First-principles data

[r²SCAN] Mn3Ni12In (space group P4/mmm): N(EF) = 0.46 per eV per atom
[r²SCAN] B2 Co5 Sc2 Zn1 (space group P4/mbm, no. 127): N(EF) = 0.31 per eV per atom
[r2SCAN+rVV10] ordered InSb₀.₇₅P₀.₂₅ (space group Pmm2, no. 25): N(EF) = 0.001 per eV per atom
[r²SCAN] Pd1 Sn6 Sr2 (space group Amm2, no. 38): N(EF) = 0.36 per eV per atom
[r2SCAN+rVV10] K1 P1 Rh1 (space group P4/nmm, no. 129): N(EF) = 0.52 per eV per atom
[r2SCAN+rVV10] Ba1 Pd1 Te3 Zr1 (space group P2₁/m, no. 11): N(EF) = 0.12 per eV per atom
[r²SCAN] Ge2 Ir1 Ni5 (space group Pbam, no. 55): N(EF) = 0.56 per eV per atom
[r²SCAN] Ti5RhGa2 (space group I4/mmm): N(EF) = 0.63 per eV per atom
[r²SCAN] Ag2 Bi1 Sb1 Se4 (space group I-4m2, no. 119): N(EF) = 0.079 per eV per atom
[r2SCAN+rVV10] Bi2 Ni1 Sr1 (space group P4/nmm, no. 129): N(EF) = 0.63 per eV per atom
[r2SCAN+rVV10] Nd1 Se1 Te2 (space group Cmcm, no. 63): N(EF) = 0.16 per eV per atom
[r²SCAN] Ga3 Rh4 Zn1 (space group R-3m, no. 166): N(EF) = 0.17 per eV per atom
[r²SCAN] Ag1 Ca1 Mn1 P1 (space group P4/nmm, no. 129): N(EF) = 0.57 per eV per atom
[r²SCAN] L12 U₃Si: N(EF) = 1.68 per eV per atom
[r²SCAN] VCrC (space group Fdd2): N(EF) = 0.58 per eV per atom
[r2SCAN+rVV10] Br1 Ga1 Sr2 (space group P2₁/m, no. 11): N(EF) = 0.15 per eV per atom
[r²SCAN] C15 Cr5 Sc12 (space group P-62m, no. 189): N(EF) = 0.26 per eV per atom
[r²SCAN] Mg9 Pd4 Y11 (space group Cmmm, no. 65): N(EF) = 0.88 per eV per atom
[r²SCAN] Al1 Ca1 Ge1 (space group Pnma, no. 62): N(EF) = 0.31 per eV per atom
[r²SCAN] In4 La1 Ru1 (space group Pmma, no. 51): N(EF) = 0.38 per eV per atom
[r²SCAN] Fe2 Nb1 Sn1 (space group Fm-3m, no. 225): N(EF) = 0.40 per eV per atom
[r²SCAN] C1 Co1 Lu1 (space group P4₂/mmc, no. 131): N(EF) = 0.34 per eV per atom
[r²SCAN] Al2 Ir3 La5 (space group I2₁3, no. 199): N(EF) = 1.01 per eV per atom
[r²SCAN] Au1 Ba1 Ge2 Si1 Sr1 (space group Fmmm, no. 69): N(EF) = 0.16 per eV per atom